At the DFT-r2SCAN level, HfNi$_{9}$Sn$_{2}$ (space group No. 123) shows an E above hull of 5 meV per atom, a crystal binding energy relative to isolated atoms of 4.81 eV per atom, an electronic DOS g(E$_{F}$) of 0.34 per eV per atom, an unrenormalised electronic heat capacity coefficient of 9.6 mJ/(mol K²), a ρ of 10.41 g cm⁻³ and a heat of formation with spin-orbit effects included of -0.252 eV per atom.

According to r2SCAN+U, Sr$_{3}$Fe$_{2}$HfO$_{9}$ (space group No. 164) has an E above hull of 29 meV per atom, an electronic DOS g(E$_{F}$) of 0.06 per eV per atom, an unrenormalised electronic heat capacity coefficient of 2.0 mJ/(mol K²), a ρ of 6.32 g cm⁻³ and a heat of formation with spin-orbit effects included of -2.709 eV per atom.

At the DFT-r2SCAN level, HoRh2 (space group Fd-3m) shows an E above hull of 0.0 meV per atom, an electronic DOS g(E$_{F}$) of 0.48 per eV per atom, an unrenormalised electronic heat capacity coefficient of 3.36 mJ/(mol K²) and a ρ of 11.86 g cm⁻³.

According to DFT-r2SCAN, Mg₂Pd₄AuTe (space group R3̄m) has an E above hull of 89 meV per atom, a crystal binding energy relative to isolated atoms of 3.69 eV per atom, an electronic DOS g(E$_{F}$) of 0.29 per eV per atom, an unrenormalised electronic heat capacity coefficient of 5.44 mJ/(mol K²), a ρ of 9.92 g cm⁻³ and a heat of formation with spin-orbit effects included of -0.497 eV per atom.

At the DFT-r2SCAN level, SrNi$_{6}$As$_{2}$ (space group No. 123) shows an E above hull of 93 meV per atom, a crystal binding energy relative to isolated atoms of 4.27 eV per atom, an electronic DOS g(E$_{F}$) of 0.77 per eV per atom, an unrenormalised electronic heat capacity coefficient of 16.20 mJ/(mol K²) and a ρ of 7.28 g cm⁻³.

According to DFT-r2SCAN, Sr$_{2}$Pt$_{4}$In$_{3}$ (space group No. 64) has an E above hull of 30 meV per atom, a crystal binding energy relative to isolated atoms of 4.53 eV per atom, an electronic DOS g(E$_{F}$) of 0.38 per eV per atom, an unrenormalised electronic heat capacity coefficient of 8.10 mJ/(mol K²), a ρ of 11.11 g cm⁻³ and a heat of formation with spin-orbit effects included of -0.767 eV per atom.

According to DFT-r2SCAN, Sc$_{11}$Cu$_{4}$In$_{9}$ (space group No. 65) has an E above hull of 6 meV per atom, a crystal binding energy relative to isolated atoms of 3.89 eV per atom, an electronic DOS g(E$_{F}$) of 0.55 per eV per atom, an unrenormalised electronic heat capacity coefficient of 31.0 mJ/(mol K²) and a ρ of 6.02 g cm⁻³.

According to DFT-r2SCAN, Zr$_{5}$CuZn$_{4}$ (space group No. 123) has an E above hull of 21 meV per atom, a crystal binding energy relative to isolated atoms of 4.09 eV per atom, an electronic DOS g(E$_{F}$) of 0.67 per eV per atom, an unrenormalised electronic heat capacity coefficient of 15.9 mJ/(mol K²) and a ρ of 7.16 g cm⁻³.